DFT results

When D88 Si3Ti5 is calculated with HSE06, the ΔHf is -0.83 eV/atom. Measurements on it find a formation enthalpy of -138.5 kcal/mol (298 K).
When cubic Al2ScZn [F-43m] is calculated with PBEsol, the lowest optical-branch frequency at the BZ center (negative for an imaginary mode) is 155.7 cm⁻¹.